Within DFT-r2SCAN, monoclinic Sc$_4$HfTiIr$_6$ in C2/m (-1% biaxial strain in the (100) plane) is found to have a longest Sc bond length in the first coordination shell of 3.372 angstrom and an out-of-plane strain normal to (100) of 0.891 %.